{"formula": "IrFe3Si4", "sg": "R3, rhombohedral", "xc": "PBEsol+SOC", "computed band gap [eV]": 0.00}
{"formula": "HoTl2RbCl6", "sg": "R3, rhombohedral", "xc": "r2SCAN+rVV10", "volume [Å³/atom]": 32.2}
{"formula": "RbBa2N15", "sg": "P2/c, monoclinic", "xc": "DFT-r2SCAN", "bulk over shear modulus": 2.41, "longitudinal sound speed [km/s]": 3.94, "transverse sound speed [km/s]": 2.04, "mean sound speed [km/s]": 2.28, "Debye temperature [K]": 269, "minimum lattice thermal conductivity [W/(m K)]": 0.70}
{"formula": "NiTiZr2", "sg": "P4/mmm, tetragonal", "xc": "PET-OMAD-S (machine-learned potential)", "elastic constant C44 [GPa]": 51.24, "Poisson's ratio (Hill average)": 0.360, "longitudinal speed of sound in a polycrystal [km/s]": 4.745, "transverse speed of sound in a polycrystal [km/s]": 2.222, "elastic Debye temperature [K]": 286.2}